Calculated properties

Within r²SCAN+rVV10, PbZrF₈ (lead zirconium fluoride) (space group I4̄m2) is found to have a magnetization M of 0.00 μ_B/atom. RbLi₂F₃ (rubidium lithium fluoride) (space group Pbcn) was studied in r2SCAN, where its magnetization M equals 0.00 μ_B/atom. Within r2SCAN, K₃VO₄ (potassium vanadium oxide) (space group P2₁3) is found to have a magnetization M of 0.00 μ_B/atom. Within r²SCAN+rVV10, RbNi(SeH)Se (space group Fmm2) is found to have a magnetization M of 0.00 μ_B/atom. Within r2SCAN, NaLiLu₂O₄ (sodium lithium lutetium oxide) (space group Pmma) is found to have a magnetization M of 0.00 μ_B/atom. Within r2SCAN, AlICl4 (space group C2/c) is found to have a magnetization M of 0.00 μ_B/atom. Y2RhIn (space group Fm-3m) was studied in r2SCAN, where its magnetization M equals 0.00 μ_B/atom. UB2O6 (space group C2/c) was studied in r²SCAN+rVV10, where its magnetization M equals 0.00 μ_B/atom.